Computed values

Hf₆MgN₈ (space group Fm-3m, No. 225) by r2SCAN → polarization contrast in reflectance at 633 nm 0 points, avg. imaginary dielectric constant from band-to-band transitions (800–2500 nm) 0.1, average 700–1350 nm optical absorption per particle volume for a small spherical nanoparticle in water 34.0 μm² per μm³, average 400–700 nm optical absorption per particle volume for a small spherical nanoparticle in water 6.0 μm² per μm³
rocksalt LuTe (space group Fm-3m, No. 225) by r²SCAN+rVV10 → polarization contrast in reflectance at 633 nm 0 points